At the r2SCAN+U shifted to the HSE06 gap level, Gd2V2O7 in C2 shows a long-wavelength refractive index of 2.17, an electronic part of the relative permittivity (εel) of 4.71, a refractive index at 589 nm of 2.48, a Δn(λ → ∞) of 0.532, a Δn(589 nm) of 1.114 and a photon energy hν at the 1 per micron onset of direct absorption of 2.59 eV. According to r2SCAN with HSE06 band edges, C on As's site in BeSiAsP in I212121 (in the growth that favours it most) has a defect formation energy with EF halfway between the VBM and CBM of 1.60 eV.